DFT results

wurtzite AlN in P63mc
functional: DFT (PBEsol)
net magnetic moment: 0.00 μB/formula unit

MoGa2SbO8 in No. 65
functional: TASK
remark: not the ground state
magnetic moment per formula unit: 1.00 μB

AgMgF5 in No. 15
functional: DFT (r2SCAN)
total magnetic moment: 0.00 μB per formula unit

Mg5TeSe3S in P1
functional: r²SCAN+rVV10
magnetic moment: 0.00 μB/formula unit

ThFe2P2 in No. 139
functional: DFT (r2SCAN)
magnetic moment: 0.00 μB per formula unit

URu2Si2 in No. 139
functional: r²SCAN0
net magnetic moment: 2.71 μB/formula unit

YZr3O in Pm-3m
functional: DFT (r2SCAN)
net moment per formula unit: 0.00 μB

ScPtAl in No. 74
functional: DFT (r2SCAN)
total magnetic moment: 0.00 μB per formula unit

RbGd2F7 in No. 166
functional: DFT (PBE)
total magnetic moment: 0.00 μB per formula unit

Cu3Au-type MnPt3
functional: PBEsol+SOC
total magnetic moment: 4.15 μB/formula unit

YCo4Al in No. 65
functional: DFT (r2SCAN)
magnetic moment: 0.00 μB per formula unit

BaMn3O4 in Cmmm
functional: hybrid DFT (HSE06)
remark: another spin order may be lower
net moment per formula unit: 11.00 μB